Calculated properties

Al6 La1 Y1 (R3m) / r2SCAN / cell volume per atom: 20.8 Å^3/atom
Na1 O8 P2 Sb1 (C2/m) / r2SCAN / Sb 5s PDOS per atom integrated over occupied states: 0.7 / occupied Sb 5s band centre relative to the VBM: -10.44 eV / Sb 5p PDOS per atom integrated over occupied states: 1.1 / occupied Sb 5p band centre relative to the VBM: -7.19 eV / P 3p PDOS per atom integrated over occupied states: 1.1 / occupied P 3p band centre relative to the VBM: -5.42 eV
Rh1 Sn1 V1 (F-43m) / LDA / cell volume per atom: 17.4 Å^3/atom
brannerite-type ZnV2O6 (C2/m), N on O's site, site 4i at 0.35 0 0.89 / r2SCAN with HSE06 band edges / ZPL position for electron capture by a center of charge 0: 2.06 eV / reorganization energy for electron capture by the q = 0 defect: 0.93 eV / mean phonon energy of the q → q − 1 electron-capture transition with q = 0: 72 meV / S (Huang–Rhys, lower bound) for e⁻ capture at q = 0: 12.8 / classical ΔEb for nonradiative electron capture at charge 0: 0.34 eV / PL peak position for radiative electron capture by the 0 charge state: 1.13 eV
tantalum-boron-nitrogen glass (50 at.% Ta, 22 at.% B and 28 at.% N) / r2SCAN (remark: a learned potential made the glass) / vibrational specific heat (harmonic, T = 500 K): 0.231 kJ/(kg K) / vibrational specific heat (harmonic, T = 600 K): 0.239 kJ/(kg K)
Ba1 Bi1 O6 Sb1 Sr1 (R3) / r2SCAN / powder SHG coefficient: 2.24 pm/V / largest second-harmonic generation d coefficient for all-parallel polarisations: 2.98 pm/V / Miller coefficient: 0.042 pm/V
Ga5 Zr3 (Pmmm) / r2SCAN / calculated bandgap energy: 0.00 eV
Ni5 Pd1 Sb1 Te2 (I4mm) / r2SCAN (remark: metallic, and in good metals electrons carry most of the heat) / bulk-to-shear modulus ratio: 3.21 / longitudinal wave velocity: 4.19 km s⁻¹ / shear-wave speed cs: 1.96 km s⁻¹ / Debye-averaged speed of sound: 2.21 km s⁻¹ / ΘD: 260 K / minimum lattice thermal conductivity: 0.71 W/m-K